Simulation summary

Formula, Space group, Case, Method, Remark, Result
hexagonal ZrTi2 (30-31), No. 191, -, DFT-r2SCAN, -, γ_surf 2.0 J/m²
rhombohedral TiVO3, No. 148, at 600 K, r2SCAN+U, -, a-axis phonon thermal conductivity κ_ph 6.8 W/m-K; lattice thermal conductivity along the b axis 6.8 W/m-K; c-axis phonon thermal conductivity k_ph 7.7 W/m-K
LaBi3Se6, P21/m, -, r2SCAN+rVV10, -, DOS effective mass m_d* of the conduction band 1.1 m₀; CB effective density of states at 300 K 3.1e+19 cm⁻³; E_CB2 − E_CB1 0.13 eV; valence-band hole effective mass 1.1 m₀; valence-band density-of-states effective mass 1.4 m₀; effective DOS N_v (T = 300 K) 4.1e+19 cm⁻³
Fr2Pt3O8, C2/m, -, DFT-r2SCAN, -, V/N 18 Å3/atom
hexagonal BaAlSn, No. 187, -, DFT-r2SCAN, -, volume-normalised absorption cross-section of a small spherical particle in water over 400–700 nm 13 μm²/μm³; volume-normalised absorption cross-section of a small spherical particle in water over 700–1350 nm 7.0 μm²/μm³
antiperovskite La3InN, No. 221, "neutral N vacancy, N-rich", r2SCAN+rVV10, -, energy of formation 4.2 eV
amorphous Y90Hf5Ta5 oxide, -, -, r2SCAN with HSE06's shift, a learned potential made the glass, calculated Tauc bandgap E_g 5.226 eV; refractive index n at λ = 633 nm 2.001
tetragonal CuIn3Sb2Te2, No. 115, at 300 K, r2SCAN+rVV10, -, phonon frequency below which 50% of the heat is carried 30 cm^-1; phonon frequency below which 90% of the heat is carried 64 cm^-1